Simulation summary

## Ba2PtAu (space group Fm-3m)
DFT-r2SCAN results
DOS(EF): 0.47 per eV per atom